Computed values

Task: estimate the HSE result for Ga5Re [Cmce, No. 64].
Answer: computed band gap 0.0 eV

Q: What does r2SCAN+rVV10 give for As3SeI7 [Cm]?
A: The computed band gap is 1.6 eV.

Task: estimate the GGA-PBEsol result for In2S [R-3m, No. 166].
Answer: computed band gap 0.0 eV

Task: estimate the r2SCAN+rVV10 result for AsBa6Br3Rh2 [C2/m, No. 12].
Answer: computed band gap 1.1 eV

Q: What does r2SCAN+rVV10 give for Bi2CuY [P4/nmm, No. 129]?
A: The computed band gap is 0.0 eV.

Task: estimate the r2SCAN+rVV10 result for Ba2HgS5 [Pnma, No. 62].
Answer: computed band gap 1.9 eV

Q: What does HSE give for LaNaO2 [I4_1/amd, No. 141]?
A: The computed band gap is 4.6 eV.

Task: estimate the HSE result for CaCd2O3 [P-3m1, No. 164].
Answer: computed band gap 2.3 eV

Task: estimate the r²SCAN result for CrMoV10 [C2/m, No. 12].
Answer: computed band gap 0.0 eV

Task: estimate the GGA-PBEsol result for Mo2NbV [Imm2, No. 44].
Answer: computed band gap 0.0 eV

Task: estimate the r2SCAN+U result for RaCuFeCmO5 [P4mm, No. 99].
Answer: computed band gap 0.1 eV

Task: estimate the HSE result for MnNa2Te2 [Ibam, No. 72].
Answer: computed band gap 2.9 eV